| Crystal | Symmetry | Functional | Remark | Result |
|---|---|---|---|---|
| CsC8P | C2/m, No. 12 | r2SCAN+rVV10 | - | volume of the conventional unit cell (40 atoms) 576.4 Å³ |
| La2YGa6 | R-3m, No. 166 | SevenNet-0 (machine-learned potential) | - | volume of the unit cell (hexagonal axes) 624.7 Å³; number of atoms in the cell 27 |
| HfZrGe4 | Amm2, No. 38 | r2SCAN meta-GGA | - | unit-cell volume 216.2 Å³; number of formula units Z 2 |
| La7AsS5 | Cmcm | r2SCAN+rVV10 | - | cell volume 1378 Å³; number of atoms in the cell 52; volume per atom 26.50 Å³ |
| KNiCl3 | R-3, No. 148 | r2SCAN meta-GGA | - | unit cell volume (hexagonal axes) 741.9 Å³; number of formula units Z 6 |
| CsNa2AuO2 | Pnnm, No. 58 | r2SCAN meta-GGA | - | unit-cell volume 239.0 Å³; number of formula units Z 2 |
| zinc-blende GaSb | - | optB88-vdW | - | volume of the unit cell 243.9 Å³; number of formula units Z 4 |
| Nb2Pt | I4/mcm | DFT (PBEsol) | - | cell volume V (Z = 4) 208.1 Å³; volume per atom 17.34 Å³ |
| RuFeAl2 | P4/mmm, No. 123 | SevenNet-0 (machine-learned potential) | - | unit cell volume (4 atoms) 51.41 Å³ |
| cubic AlN | F-43m, No. 216 | PET-OMat-S (machine-learned potential) | - | unit cell volume 85.30 Å³; number of atoms in the cell 8 |
| LaScB6C6 | R3m, No. 160 | DFT (PBEsol) | - | volume of the unit cell (hexagonal axes, Z = 3) 396.9 Å³; volume per atom 9.449 Å³ |
| Mg3Ni5Ga2H3 | Amm2, No. 38 | r2SCAN meta-GGA | - | unit cell volume 277.4 Å³; number of atoms in the cell 26; volume per atom 10.67 Å³ |
| WMo3S7Se | P3m1, No. 156 | GFN1-xTB (tight binding) | doubtful: it relaxed to a cell whose proportions differ from the given one's by over 8% | volume of the unit cell (12 atoms) 213.1 Å³ |
| Sr12Ag3Pt | R-3 | MACE-MPA-0 (machine-learned potential) | - | conventional cell volume (hexagonal axes) 2207 Å³; number of formula units Z 3 |
| TiMoAl4 | P2/c, No. 13 | MACE-MPA-0 (machine-learned potential) | - | cell volume (Z = 2) 184.7 Å³ |
| Hg2SeTe | P3m1 | DFT (PBE) | - | conventional cell volume 138.5 Å³; number of atoms in the cell 4; volume per atom 34.62 Å³ |
| C36H30N4 | P-1, No. 2 | rVV10 | - | conventional cell volume 667.1 Å³; number of atoms in the cell 70; volume per atom 9.530 Å³ |
| KNbSe2 | P63/mmc | r2SCAN+rVV10 | - | volume of the unit cell 180.7 Å³; number of formula units Z 2 |
| Ta3SI7 | Cm, No. 8 | r2SCAN+rVV10 | - | unit cell volume 670.6 Å³; number of formula units Z 2; volume per atom 30.48 Å³ |
| La2ScSnO | P4/mmm, No. 123 | r2SCAN meta-GGA | - | unit-cell volume (5 atoms) 118.1 Å³ |
| B3AsP2 | Cc, No. 9 | r2SCAN meta-GGA | - | unit cell volume 295.2 Å³; number of atoms in the cell 24 |
| Na2Li2OTe | R-3m | MACE-MPA-0 (machine-learned potential) | - | unit cell volume (hexagonal axes, Z = 3) 376.6 Å³; volume per atom 20.92 Å³ |
| NaNbO3 | I-42d, No. 122 | r2SCAN meta-GGA | - | cell volume 567.2 Å³; number of atoms in the cell 40 |
| CaPb2SnTe4 | R-3m | HSE06 hybrid DFT | - | volume of the unit cell (hexagonal axes) 806.9 Å³; number of atoms in the cell 24 |